| Crystal | Space group | System | Theory | Remark | Result |
|---|---|---|---|---|---|
| Te3SeO8 | P-1, No. 2 | n-type conduction | HSE06 with spin–orbit coupling | - | Seebeck coefficient α for a doping density of 1e+18/cm³ at 900 K -722 uV/K; Seebeck coefficient α for a doping density of 1e+19/cm³ at 900 K -524 uV/K; Seebeck coefficient α for a doping density of 1e+20/cm³ at 900 K -327 uV/K; Seebeck coefficient α for a doping density of 1e+21/cm³ at 900 K -141 uV/K |
| Y2CuGa3 | P3m1 | - | r²SCAN | - | electron occupation of the 4p subshell per gallium atom 2.4; band center ε_4p − E_F of occupied Ga states -2.70 eV |
| Cs3Ta2S11 | P21/c | - | r2SCAN+rVV10 | - | ΔE_f -1.05 eV atom⁻¹ |
| barium molybdenum oxide Ba3MoO6 | P21/c, No. 14 | mobile holes (h⁺) | r2SCAN with spin–orbit coupling | The holes are so heavy that they may hop rather than move in bands, which the calculation assumes | maximum S²σ/τ at room temperature 12 ×10¹⁰ W/(m K² s); maximum S²σ/τ at 900 K 14 ×10¹⁰ W/(m K² s) |